First-principles data

When a film of cubic CuI (110) on AlInAs2 (112) [zincblende (110)], coincidence cell 2 is calculated with r2SCAN+rVV10 (remark: not checked against measurements), the valence band offset (CuI relative to AlInAs2) is 0.37 eV and the conduction band offset (CuI relative to AlInAs2) is 0.78 eV.

When P-3m1 La2O3(01-11) on Pmc21 AlGaN2(100) [wurtzite (11-20)] is calculated with r2SCAN+rVV10 with HSE06 band edges, the valence band offset (La2O3 relative to AlGaN2) is -1.06 eV and the conduction band offset (La2O3 relative to AlGaN2) is -0.17 eV.

When I4/mmm CaO2(001) on Pm-3m SrTiO3(110) is calculated with r2SCAN+rVV10 with HSE06 band edges, the valence band offset (CaO2 relative to SrTiO3) is -0.347 eV and the conduction band offset (CaO2 relative to SrTiO3) is 1.43 eV.

We ran r2SCAN+rVV10 with HSE06 band edges on a film of Dy2O3 (110) on LaYO3 (100) (remark: 4f levels left out) and found that its valence band offset (Dy2O3 relative to LaYO3) is 0.13 eV and its conduction band offset (Dy2O3 relative to LaYO3) is -0.74 eV.

We ran r2SCAN+rVV10 with HSE06 band edges on a film of GaAs (100) on ZnAs2 (100) and found that its valence band offset (GaAs relative to ZnAs2) is -0.273 eV and its conduction band offset (GaAs relative to ZnAs2) is 0.153 eV.

We ran r2SCAN+rVV10 with HSE06 band edges on a film of cubic CdSe (111)A on CaZn2As2 (0001) and found that its valence band offset (CdSe relative to CaZn2As2) is -1.16 eV and its conduction band offset (CdSe relative to CaZn2As2) is -0.987 eV.

When a film of InSe (0001) (P63/mmc) on PbS (111) is calculated with r2SCAN+rVV10 with HSE06 band edges, the valence band offset (InSe relative to PbS) is -1.16 eV.

When a film of Y3Al5O12 (110) on AlSb (110) is calculated with r2SCAN+rVV10 with HSE06 band edges, the valence band offset (Y3Al5O12 relative to AlSb) is -3.82 eV and the conduction band offset (Y3Al5O12 relative to AlSb) is 0.87 eV.

We ran r2SCAN+rVV10 with HSE06 band edges on P-3m1 SrZn2P2(10-11) on P42/mnm MnF2(100) and found that its valence band offset (SrZn2P2 relative to MnF2) is 2.72 eV and its conduction band offset (SrZn2P2 relative to MnF2) is -0.651 eV.

When Fm-3m SrF2(110) on Aea2 Si2CN4(100) is calculated with r2SCAN+rVV10 with HSE06 band edges, the valence band offset (SrF2 relative to Si2CN4) is -2.57 eV and the conduction band offset (SrF2 relative to Si2CN4) is 0.728 eV.

When a film of AlP (110) on BaWO4 (001) is calculated with r2SCAN+rVV10 with HSE06 band edges, the valence band offset (AlP relative to BaWO4) is 3.70 eV and the conduction band offset (AlP relative to BaWO4) is -0.25 eV.

When a film of BiInO3 (010) on LaYO3 (100) is calculated with r2SCAN+rVV10 with HSE06 band edges, the valence band offset (BiInO3 relative to LaYO3) is 0.563 eV and the conduction band offset (BiInO3 relative to LaYO3) is -1.95 eV.